Computed values

## Rb$_2$LiPuBr$_6$ (P2$_1$/c, monoclinic)
r2SCAN+rVV10 results
nearest neighbours (Li–Br): 2.71 Å
nearest neighbours (Pu–Br): 2.85 Å
nearest neighbours (Rb–Br): 3.43 Å

## TaPd$_2$Pt$_5$ (I4/mmm, tetragonal)
DFT (r2SCAN) results
nearest neighbours (Pt–Pt): 2.75 Å
nearest neighbours (Ta–Pt): 2.75 Å
nearest neighbours (Pd–Pt): 2.79 Å

## ZnMoF$_5$ (C2/c, monoclinic)
r2SCAN+U results
nearest neighbours (Zn–F): 1.91 Å
nearest neighbours (Mo–F): 2.05 Å

## LiAuF4 (C2/c)
DFT (r2SCAN) results
nearest neighbours (Au–F): 1.93 Å
nearest neighbours (Li–F): 1.95 Å

## TlHgGaCl4 (C2/m)
r2SCAN+rVV10 results
nearest neighbours (Ga–Cl): 2.18 Å
nearest neighbours (Tl–Cl): 3.25 Å
nearest neighbours (Hg–Cl): 3.27 Å

## Tl$_2$AgScCl$_6$ (R$\bar{3}$, rhombohedral)
r2SCAN+rVV10 results
nearest neighbours (Sc–Cl): 2.48 Å
nearest neighbours (Ag–Cl): 2.69 Å
nearest neighbours (Tl–Cl): 3.18 Å

## Ca$_2$CuCoN$_2$ (Pmmm, orthorhombic)
DFT (r2SCAN) results
nearest neighbours (Co–N): 1.77 Å
nearest neighbours (Cu–N): 1.85 Å
nearest neighbours (Ca–N): 2.46 Å

## Y$_2$Ag$_2$Zn$_{15}$ (R$\bar{3}$m, rhombohedral)
DFT (r2SCAN) results
nearest neighbours (Zn–Zn): 2.53 Å
nearest neighbours (Ag–Zn): 2.70 Å
nearest neighbours (Y–Ag): 3.06 Å

## CaTiIr (P4/nmm, tetragonal)
DFT (r2SCAN) results
nearest neighbours (Ti–Ir): 2.52 Å
nearest neighbours (Ca–Ir): 3.27 Å

## Sr$_2$TiO(AsO$_4$)$_2$ (Cc, monoclinic)
DFT (r2SCAN) results
nearest neighbours (As–O): 1.66 Å
nearest neighbours (Ti–O): 1.73 Å
nearest neighbours (Sr–O): 2.55 Å

## SrAu$_3$Ge$_2$ (C2/m, monoclinic)
DFT (r2SCAN) results
nearest neighbours (Au–Ge): 2.51 Å
nearest neighbours (Ge–Ge): 2.54 Å
nearest neighbours (Sr–Au): 3.25 Å

## tantalum nitride (I4$_1$md, tetragonal)
DFT (r2SCAN) results
nearest neighbours (Ta–N): 2.21 Å

## K$_2$InVBr$_6$ (P$\bar{1}$, triclinic)
r2SCAN+U+rVV10 results
nearest neighbours (V–Br): 2.52 Å
nearest neighbours (In–Br): 3.06 Å
nearest neighbours (K–Br): 3.31 Å

## TlAlSnTe3 (Cmcm)
r2SCAN+rVV10 results
nearest neighbours (Al–Te): 2.60 Å
nearest neighbours (Sn–Te): 3.13 Å
nearest neighbours (Tl–Te): 3.48 Å

## ZrTa$_3$Nb$_4$ (P4/mmm, tetragonal)
DFT (r2SCAN) results
nearest neighbours (Ta–Nb): 2.85 Å
nearest neighbours (Zr–Nb): 2.92 Å

## K$_2$LiNp$_3$S$_8$ (P1, triclinic)
r2SCAN+rVV10 results
nearest neighbours (Li–S): 2.58 Å
nearest neighbours (Np–S): 2.60 Å
nearest neighbours (K–S): 2.99 Å